Calculated properties

- Li₂Ba₂USe₅ (C2/m, No. 12): r2SCAN+rVV10 conduction-band effective mass 8.00 m0
- BaSrMg₄ (F-43m, No. 216): LDA cell volume per atom 30.1 Å^3/atom
- SrCaYRuO₆ (Pc, No. 7): r2SCAN conduction-band density-of-states effective mass 10 m0, 300 K effective density of conduction-band states NC 8.5e+20 per cm³, energy difference from the first conduction band to the next with the same spin 0.00 eV, effective mass of a hole (m*h) 16 m0, mdh* 15 m0, VB effective density of states at 300 K 1.4e+21 per cm³
- Na6CeO5 (I4mm): r2SCAN closest Ce–O contact distance 2.22 Å, closest Na–O contact distance 2.23 Å
- ScRuPtSn (I-4m2, No. 119): r2SCAN formation energy from the elements -0.76 eV atom⁻¹
- ZrSeTe (P3m1, No. 156): vdW-DF3-opt1 theoretical band gap Eg 0.00 eV
- C12H9Cl2N5OZn2 (C2/c): r2SCAN+rVV10 closest O–H contact distance 0.98 Å, closest C–H contact distance 1.08 Å, closest C–N contact distance 1.34 Å, distance between nearest carbon atoms 1.39 Å, closest Zn–O contact distance 1.92 Å, closest Zn–Cl contact distance 2.21 Å
- Ba₄Se₃Te (Pmmm, No. 47): r2SCAN theoretical band gap Eg 2.19 eV
- Ba₂BiInS₅ (Cmc2₁, No. 36), free holes: HSE06 with spin–orbit coupling Seebeck coefficient (1e+18 cm⁻³ doping, 900 K) 688 μV K⁻¹, Seebeck coefficient (1e+19 cm⁻³ doping, 900 K) 490 μV K⁻¹, Seebeck coefficient (1e+20 cm⁻³ doping, 900 K) 293 μV K⁻¹, Seebeck coefficient (1e+21 cm⁻³ doping, 900 K) 104 μV K⁻¹
- BiB₄O₆(OH)₃ (P-1, No. 2), mobile electrons: r2SCAN with spin–orbit coupling (remark: The electrons are so heavy that they may hop rather than move in bands, which the calculation assumes) Seebeck coefficient (1e+18 cm⁻³ doping, 600 K) -734 μV K⁻¹, Seebeck coefficient (1e+19 cm⁻³ doping, 600 K) -536 μV K⁻¹, Seebeck coefficient (1e+20 cm⁻³ doping, 600 K) -337 μV K⁻¹, Seebeck coefficient (1e+21 cm⁻³ doping, 600 K) -137 μV K⁻¹
- VAgSb (P4/nmm, No. 129): r2SCAN Drude plasma frequency 3.48 eV, rms electron group velocity at EF 4.63 ×10⁵ m/s, ρ0λ product 21.9 ×10⁻¹⁶ Ω m², minimum plasma frequency 0.85 eV, largest intraband plasma frequency 4.22 eV, ρ × λ (best axis) 15.0 ×10⁻¹⁶ Ω m²
- Sr₃SiO₅ (P4/ncc, No. 130), mobile electrons: r2SCAN with spin–orbit coupling Seebeck coefficient (1e+18 cm⁻³ doping, 600 K) -474 μV K⁻¹, Seebeck coefficient (1e+19 cm⁻³ doping, 600 K) -280 μV K⁻¹, Seebeck coefficient (1e+20 cm⁻³ doping, 600 K) -114 μV K⁻¹, Seebeck coefficient (1e+21 cm⁻³ doping, 600 K) -73 μV K⁻¹
- Pm-3m YbPd(111) on P63/mmc Hf(0001): r2SCAN+rVV10 interfacial work of separation 3.40 J m⁻², shortest interatomic distance across the interface 2.63 Å
- Ca₂C₃ (C2/m, No. 12): r2SCAN+SOC (remark: doubtful: it includes the strain energy of another functional's geometry) formation energy from the elements -0.35 eV atom⁻¹
- C₁₀H₁₃CuN₃O₇ (P-1, No. 2): r2SCAN+rVV10 distance to the convex hull 161 meV/atom, E_coh per atom 4.82 eV atom⁻¹, mass density 1.89 g/cm^3
- YWO₄ (Cmmm, No. 65): PET-OMAD-S (machine-learned potential) cell volume per atom 12.9 Å^3/atom